NaAlH4 (I-4) by DFT-r2SCAN => cell volume 178.1 Å³, number of formula units Z 2
SrCeO₃ (strontium cerate) (P3m1) by DFT-PBE => cell volume 78.57 Å³, number of formula units Z 1